We ran PET-OMATPES (a learned potential that was trained on r²SCAN), at its own relaxed structure and not DFT's on ilmenite CoTiO₃ and found that its unit cell volume (hexagonal axes) is 305.1 Å³ and its number of formula units Z is 6. When rhombohedral AgFeO₃ (R3̄) is calculated with r²SCAN+U, the unit cell volume (hexagonal axes, 30 atoms) is 338.7 Å³ and the volume per atom is 11.29 Å³. We ran hybrid DFT (HSE06) on tetragonal RuRh₂Ga₃ (P4/mmm) and found that its cell volume V (6 atoms) is 80.53 Å³ and its volume per atom is 13.42 Å³. When trigonal LaLiCdAs₂ (P3m1) is calculated with r²SCAN0, the conventional cell volume is 119.0 Å³ and the number of formula units Z is 1. When cubic Ca₈TeS₇ (Fm3̄m) is calculated with DFT (r2SCAN), the unit cell volume is 1553 Å³ and the number of formula units Z is 4. When orthorhombic K₂NaLiZn₂Te₄ (C222) is calculated with PET-OMat-S (machine-learned potential), the unit cell volume (20 atoms) is 620.6 Å³. When orthorhombic SbSI (Pnma) is calculated with PET-OMAD-S+D3(BJ) (machine-learned potential), the cell volume (Z = 4) is 315.7 Å³. We ran DFT (r2SCAN) on MgLa2SiO6 (I4/m) and found that its conventional cell volume is 220.5 Å³ and its number of atoms in the cell is 20. We ran r²SCAN-L on ZrRhNiGa (F-43m) and found that its unit cell volume is 241.0 Å³, its number of atoms in the cell is 16 and its volume per atom is 15.06 Å³. When tetragonal SnCuO₂ (P4mm) is calculated with rVV10, the cell volume is 64.62 Å³, the number of atoms in the cell is 4 and the volume per atom is 16.16 Å³. When hexagonal SrLi₂Al₃ (P6/mmm) is calculated with DFT (LDA), the cell volume V (Z = 1) is 116.7 Å³ and the volume per atom is 19.45 Å³. When CuAu-ordered GaAlAs₂ (P4̄m2) is calculated with LAK, the volume of the conventional unit cell is 94.95 Å³, the number of formula units Z is 1 and the volume per atom is 23.74 Å³. When HfTaAl4 (F-43m) is calculated with DFT (LDA), the conventional cell volume (24 atoms) is 377.4 Å³. We ran optB88-vdW on tetragonal Ag₅BrI₄ (I4/mmm) and found that its unit cell volume is 558.1 Å³ and its number of formula units Z is 2. We ran DFT-PBEsol on tetragonal Zr₂Ir₂BiSb (P4̄m2) and found that its unit cell volume (6 atoms) is 127.8 Å³. We ran DFT (r2SCAN) on tetragonal AgInSiS₄ (I4̄) and found that its unit cell volume (14 atoms) is 338.9 Å³ and its volume per atom is 24.21 Å³. We ran DFT (r2SCAN) on tetragonal MgIn₂Se₄ (I4̄) and found that its volume of the conventional unit cell (14 atoms) is 403.5 Å³ and its volume per atom is 28.82 Å³. We ran DFT-PBEsol on Mo2Rh (Fd-3m) and found that its conventional cell volume (Z = 8) is 366.5 Å³. When orthorhombic Li₅Mg₂Bi₃ (Imm2) is calculated with hybrid DFT (HSE06), the unit cell volume is 458.2 Å³, the number of formula units Z is 2 and the volume per atom is 22.91 Å³. When ScB2N3 (Amm2) is calculated with hybrid DFT (HSE06), the unit-cell volume (Z = 4) is 247.5 Å³. We ran DFT (r2SCAN) on La3Pt4Al2 (C2/m) and found that its unit cell volume is 401.8 Å³ and its number of atoms in the cell is 18. When monoclinic CaNb₃O₈ (Cm) is calculated with DFT-PBEsol, the unit-cell volume is 339.5 Å³, the number of formula units Z is 2 and the volume per atom is 14.15 Å³. When alpha-Li₃N is calculated with DFT (r2SCAN), the unit cell volume (4 atoms) is 43.52 Å³. We ran DFT (r2SCAN) on rhombohedral Ga₂AlB₂N₅ (R3m) and found that its cell volume V (hexagonal axes) is 541.0 Å³, its number of formula units Z is 6 and its volume per atom is 9.016 Å³.